amorphous Si0.449C0.551:H (31 at.% H, ρ = 2.325 g/cm³) by r²SCAN+rVV10 (remark: a learned potential made the glass) -> phonon entropy at 300 K 0.972 k_B per atom, energy of zero-point motion 160 meV atom⁻¹
amorphous Co-Si-Sc (13 at.% Si and 11 at.% Sc, balance Co) by r2SCAN (remark: a learned potential made the glass) -> phonon entropy at 300 K 3.50 k_B per atom, energy of zero-point motion 38.2 meV atom⁻¹
amorphous Ge23Te40Se37 by r²SCAN+rVV10 (remark: a learned potential made the glass) -> phonon entropy at 300 K 5.34 k_B per atom, energy of zero-point motion 23.8 meV atom⁻¹
amorphous In56Ga24Zn20 oxide by r²SCAN+rVV10 (remark: a learned potential made the glass) -> phonon entropy at 300 K 2.67 k_B per atom, energy of zero-point motion 62.0 meV atom⁻¹
amorphous Si82La12Al6 oxynitride with 48% N by r²SCAN+rVV10 (remark: a learned potential made the glass) -> phonon entropy at 300 K 1.59 k_B per atom, energy of zero-point motion 101 meV atom⁻¹
amorphous titanium niobium silicon aluminum oxide (Ti0.38Nb0.29Si0.17Al0.16O2.065) by r²SCAN+rVV10 (remark: a learned potential made the glass) -> phonon entropy at 300 K 2.03 k_B per atom, energy of zero-point motion 81.2 meV atom⁻¹
amorphous Ge-S-Sb-Si (30 at.% S, 14 at.% Sb and 6 at.% Si, balance Ge) by r²SCAN+rVV10 (remark: a learned potential made the glass) -> phonon entropy at 300 K 4.07 k_B per atom, energy of zero-point motion 35.7 meV atom⁻¹
amorphous As16Te58Se26 by r²SCAN+rVV10 (remark: a learned potential made the glass) -> phonon entropy at 300 K 5.81 k_B per atom, energy of zero-point motion 19.7 meV atom⁻¹
amorphous Si-Al-B-O (cation ratio Si:Al:B = 84:10:6) by r²SCAN+rVV10 (remark: a learned potential made the glass) -> phonon entropy at 300 K 1.70 k_B per atom, energy of zero-point motion 105 meV atom⁻¹
a-HfO₂-Al₂O₃-MgO (molar ratio 64.8:13.6:21.6) by r²SCAN+rVV10 (remark: a learned potential made the glass) -> phonon entropy at 300 K 2.18 k_B per atom, energy of zero-point motion 73.4 meV atom⁻¹
amorphous AlBON (34.2 at.% Al, 8.5 at.% B, 43.5 at.% O and 13.7 at.% N) by r²SCAN+rVV10 (remark: a learned potential made the glass) -> phonon entropy at 300 K 1.48 k_B per atom, energy of zero-point motion 101 meV atom⁻¹
amorphous As38In12Te50 by r²SCAN+rVV10 (remark: a learned potential made the glass) -> phonon entropy at 300 K 5.54 k_B per atom, energy of zero-point motion 21.1 meV atom⁻¹
amorphous In60Zn27Ga13 oxide by r²SCAN+rVV10 (remark: a learned potential made the glass) -> phonon entropy at 300 K 2.72 k_B per atom, energy of zero-point motion 60.4 meV atom⁻¹
amorphous Si83B17 oxynitride with 26% N by r²SCAN+rVV10 (remark: a learned potential made the glass) -> phonon entropy at 300 K 1.47 k_B per atom, energy of zero-point motion 111 meV atom⁻¹
amorphous Ge16Te63Se21 by r²SCAN+rVV10 (remark: a learned potential made the glass) -> phonon entropy at 300 K 5.71 k_B per atom, energy of zero-point motion 20.7 meV atom⁻¹
amorphous Zn79Ga13In8 oxide by r²SCAN+rVV10 (remark: a learned potential made the glass) -> phonon entropy at 300 K 2.79 k_B per atom, energy of zero-point motion 59.3 meV atom⁻¹
amorphous tin silicon magnesium gallium oxide (Sn0.56Si0.2Mg0.19Ga0.05O1.785) by r²SCAN+rVV10 (remark: a learned potential made the glass) -> phonon entropy at 300 K 2.16 k_B per atom, energy of zero-point motion 76.8 meV atom⁻¹
amorphous Hf92Si8 oxynitride with 16% N by r²SCAN+rVV10 (remark: a learned potential made the glass) -> phonon entropy at 300 K 2.41 k_B per atom, energy of zero-point motion 70.4 meV atom⁻¹
amorphous As-Te-Se-Ge (25 at.% Te, 20 at.% Se and 13 at.% Ge, balance As) by r²SCAN+rVV10 (remark: a learned potential made the glass) -> phonon entropy at 300 K 5.06 k_B per atom, energy of zero-point motion 25.2 meV atom⁻¹
amorphous silicon aluminum calcium oxide (Si0.51Al0.27Ca0.22O1.645) by r²SCAN+rVV10 (remark: a learned potential made the glass) -> phonon entropy at 300 K 1.85 k_B per atom, energy of zero-point motion 93.1 meV atom⁻¹
amorphous Se-As-Ge (15 at.% As and 13 at.% Ge, balance Se) by r²SCAN+rVV10 (remark: a learned potential made the glass) -> phonon entropy at 300 K 5.00 k_B per atom, energy of zero-point motion 27.0 meV atom⁻¹
amorphous Si95B5 oxynitride with 20% N by r²SCAN+rVV10 (remark: a learned potential made the glass; the cells have voids) -> phonon entropy at 300 K 1.56 k_B per atom, energy of zero-point motion 107 meV atom⁻¹
amorphous Si-La-O (cation ratio Si:La = 78:22) by r²SCAN+rVV10 (remark: a learned potential made the glass) -> phonon entropy at 300 K 1.98 k_B per atom, energy of zero-point motion 93.8 meV atom⁻¹
amorphous Si3C7 (ρ = 2.154 g/cm³) by r²SCAN+rVV10 (remark: a learned potential made the glass) -> phonon entropy at 300 K 1.24 k_B per atom, energy of zero-point motion 124 meV atom⁻¹